DFT results

[PBEsol+U] PbMnO3 (P63/mmc): maximum atom-resolved spin moment = 3.059 μB